Computed values

DFT (r2SCAN) gives Na3H(OH)2 (Imm2, No. 44) a cell volume (Z = 2) of 174.7 Å³.
DFT (r2SCAN) predicts that YbCuAs (P63/mmc) has a cell volume of 114.2 Å³, a number of formula units Z of 2 and a volume per atom of 19.03 Å³.
DFT (PBEsol) gives VIr4Fe3 (I4/mmm) (remark: not the ground state; doubtful: it relaxed to a cell whose proportions differ from the given one's by over 8%) a cell volume (Z = 2) of 202.7 Å³.
PET-OMAD-S (machine-learned potential) gives AlGaPSb (Pm) a cell volume of 192.9 Å³ and a number of formula units Z of 2.